compound & symmetry & method & result \\
\hline
orthorhombic strontium tin selenide (SrSn₂Se₃) & Immm & OFR2 & unit-cell volume (Z = 2) 333.6 Å³; volume per atom 27.80 Å³ \\
TlCu4Br5 & P3m1 & r²SCAN+rVV10 & unit-cell volume 244.4 Å³; number of atoms in the cell 10 \\
cubic yttrium indium tin carbide (Y₆InSnC₂) & Fm3̄m & HSE06 & unit-cell volume 937.0 Å³; number of formula units Z 4 \\
rhombohedral intermetallic Ti₃Mo₂ & R3̄m & PBEsol & unit-cell volume (hexagonal axes) 235.7 Å³; number of formula units Z 3 \\
tetragonal sodium terbium oxide (NaTbO₂) & I4₁/amd & r²SCAN & unit-cell volume 220.2 Å³; number of formula units Z 4; volume per atom 13.76 Å³ \\
GdNi2Pd2In & Imm2 & SevenNet-0 (machine-learned potential) & unit-cell volume 199.2 Å³; number of formula units Z 2 \\
rhombohedral ordered K₀.₅Li₀.₅NbO₃ & R3 & SevenNet-l3i5 (machine-learned potential) & unit-cell volume (hexagonal axes) 400.9 Å³; number of atoms in the cell 30 \\
orthorhombic lanthanum zinc oxide (La₂ZnO₄) & Cmce & r²SCAN & unit-cell volume (Z = 4) 392.8 Å³ \\
Ruddlesden-Popper TiSr₂O₄ & I4/mmm & r²SCAN & unit-cell volume (14 atoms) 191.3 Å³; volume per atom 13.66 Å³ \\
RuRhPtAl3 & Amm2 & r²SCAN & unit-cell volume 161.9 Å³; number of formula units Z 2 \\
monoclinic La₃As₂Se & C2/m & SevenNet-0 (machine-learned potential) & unit-cell volume 349.4 Å³; number of atoms in the cell 12 \\
cubic intermetallic ZrV₄Mo & F4̄3m & GAM & unit-cell volume 372.4 Å³; number of formula units Z 4 \\
hexagonal intermetallic Y₆FeBi₂ & P6̄2m & PBEsol & unit-cell volume (Z = 1) 241.9 Å³; volume per atom 26.87 Å³ \\
tetragonal intermetallic Ta₇NbAu₄ & I4mm & PBEsol & unit-cell volume 416.2 Å³; number of formula units Z 2 \\
tetragonal Al₂S₂Te & I4₁md & MS0 & unit-cell volume 521.8 Å³; number of formula units Z 4 \\
trigonal tungsten zirconium sulfide (W₂ZrS₆) & P3m1 & GFN1-xTB (tight binding) & unit-cell volume 164.3 Å³; number of formula units Z 1 \\
tetragonal cesium potassium sodium telluride (CsKNa₂Te₂) & P4mm & r²SCAN+rVV10 & unit-cell volume 223.7 Å³; number of formula units Z 1; volume per atom 37.29 Å³ \\
tetragonal intermetallic Co₂Pt & I4/mmm & MACE-MPA-0 (machine-learned potential) & unit-cell volume 76.32 Å³; number of atoms in the cell 6 \\
calcite-type GaBO₃ & - & AM05 & unit-cell volume (hexagonal axes) 259.5 Å³; number of formula units Z 6 \\
orthorhombic cesium telluride (Cs₂Te) & Pnma & r²SCAN & unit-cell volume (12 atoms) 638.5 Å³ \\
tetragonal intermetallic MnCoAl₂ & I4/mmm & r²SCAN & unit-cell volume 100.3 Å³; number of formula units Z 2 \\
orthorhombic BiCdCaK₂Sb & I2₁2₁2₁ & vdW-DF3-opt1 & unit-cell volume 813.9 Å³; number of atoms in the cell 24 \\
CeSi2 & P6/mmm & BEEF-vdW & unit-cell volume (3 atoms) 59.46 Å³ \\
LaIrSi3 & I4mm & PBE & unit-cell volume 182.9 Å³; number of formula units Z 2 \\
orthorhombic CdCs₂Ge₃Se₈ & P2₁2₁2₁ & MS2 & unit-cell volume 1857 Å³; number of atoms in the cell 56 \\
Sc2CuSiN4 & P-6m2 & PBEsol & unit-cell volume 91.41 Å³; number of formula units Z 1 \\
brannerite Ti₂CeO₆ & - & r²SCAN+U & unit-cell volume (18 atoms) 224.6 Å³; volume per atom 12.48 Å³ \\
YNiC2 & Amm2 & r²SCANh & unit-cell volume 96.40 Å³; number of formula units Z 2; volume per atom 12.05 Å³ \\
ErBiW2O9 & Pnma & BLYP & unit-cell volume 754.5 Å³; number of atoms in the cell 52; volume per atom 14.51 Å³ \\
cubic intermetallic LiLuPtSn & F4̄3m & SG4 & unit-cell volume 283.7 Å³; number of atoms in the cell 16 \\
monoclinic Zr₂SiSe₆ & Pm & r²SCAN+rVV10 & unit-cell volume (18 atoms) 473.8 Å³ \\
monoclinic Tl₂TeI₆ & P2₁/c & LAK & unit-cell volume (Z = 2) 799.0 Å³ \\